SrY2F8 (No. 5)
functional: r2SCAN
electrons per atom (filled shells, Y 4d): 0.9
band centre from the valence band top (filled shells, Y 4d): -2.61 eV
electrons per atom (filled shells, F 2p): 5.6
band centre from the valence band top (filled shells, F 2p): -1.79 eV

Ca2La4Ge2ON (No. 139)
functional: HSE06
density of states within about 0.2 eV of the Fermi level: 0.503 states/eV per atom

HfPd (No. 129)
functional: HSE06
elastic constant C13: 111.5 GPa
elastic constant C33: 202.7 GPa
elastic constant C44: 77.25 GPa
Poisson's ratio (Hill average): 0.312
longitudinal speed of sound in a polycrystal: 4.168 km/s
transverse speed of sound in a polycrystal: 2.178 km/s

FeGa2S4 (No. 82)
functional: r2SCAN and HSE06
remark: has imaginary modes
electronic permittivity: 5.57
refractive index: 2.36
birefringence: 0.057
reflectance below the gap: 0.164
electronic polarisability: 21.4 Å³ per formula unit